Within DFT-HSE06, C24H20Br2N2O4 (P-1) is found to have a computed smallest valence-to-conduction band separation at the same k-point of 5.08 eV and a computed band gap with SOC of 4.97 eV.
KAg2PuCl6 (R-3) was studied in DFT-HSE06, where its computed smallest valence-to-conduction band separation at the same k-point equals 3.52 eV.
cadmium(II) telluride (geometry from r2SCAN plus rVV10 nonlocal correlation) was studied in CAM-B3LYP, where its computed smallest valence-to-conduction band separation at the same k-point equals 3.84 eV. Experiment gives it a band gap of 1.45 eV (bulk).
monoclinic Li3SnSiO4(BO3) (P2_1/m, #11) was studied in DFT-HSE06, where its computed smallest valence-to-conduction band separation at the same k-point equals 5.64 eV, its computed band gap with SOC equals 5.61 eV and its computed smallest direct gap including spin–orbit coupling (SOC) equals 5.64 eV.
C16H14O2S (P-1) was studied in DFT-HSE06, where its computed smallest valence-to-conduction band separation at the same k-point equals 2.37 eV and its computed band gap with SOC equals 2.37 eV.
triclinic Ag3PuCl2F6 (P-1, #2) was studied in DFT-HSE06, where its computed smallest valence-to-conduction band separation at the same k-point equals 0.10 eV.
Within GW (G0W0@r2SCAN), orthorhombic dicesium disulfide (Immm, #71) is found to have a computed smallest valence-to-conduction band separation at the same k-point of 4.15 eV, a quasiparticle weight at the valence band maximum of 0.78, a spectral weight of the quasiparticle peak at the CBM of 0.83, a computed band gap with SOC of 3.93 eV and a computed smallest direct gap including spin–orbit coupling (SOC) of 4.15 eV.
Within DFT-HSE06, monoclinic Ga4SnSe7 (Pc, #7) is found to have a computed smallest valence-to-conduction band separation at the same k-point of 2.66 eV. As measured, it has a band gap of 2.55 eV (monoclinic, single crystal).